[r2SCAN] PdCu₂AgAu in No. 12: E_f = -0.04 eV per atom